Calculated properties

- monoclinic BiCaS2Br (C2/m, no. 12): MS-B86bl cell volume 583.6 Å³, number of formula units Z 4
- orthorhombic ScNdO3 (Pnma, no. 62): HSEsol cell volume 252.2 Å³, number of atoms in the cell 20
- LuMoN3 (Ama2): rSCAN cell volume (20 atoms) 280.6 Å³
- trigonal GeC (P3m1, no. 156): DFT (PBEsol) cell volume (28 atoms) 332.7 Å³
- RbLiMoO4 (Cc): r2SCAN+rVV10 cell volume (Z = 4) 499.8 Å³
- triclinic IrLi2Br4Cl2 (P-1, no. 2): optPBE-vdW cell volume 217.3 Å³, number of atoms in the cell 9, volume per atom 24.14 Å³
- LiInSe2 (P3m1): DFT (PBEsol) cell volume 102.7 Å³, number of atoms in the cell 4, volume per atom 25.67 Å³
- tetragonal Sr8K (I4/mmm, no. 139): DFT (r2SCAN) cell volume (18 atoms) 1050 Å³, volume per atom 58.32 Å³
- IrNiSi2 (Pmc21): DFT (PBE) cell volume (Z = 2) 107.2 Å³
- Ag2CuAl (I-4m2): DFT (PBEsol) cell volume (Z = 2) 118.9 Å³, volume per atom 14.86 Å³
- tetragonal PbLi2PAs (P4mm, no. 99): DFT-LDA cell volume (5 atoms) 103.2 Å³, volume per atom 20.64 Å³
- monoclinic YLa2Na3Se6 (C2/m, no. 12): r2SCAN+rVV10 cell volume (Z = 2) 650.4 Å³, volume per atom 27.10 Å³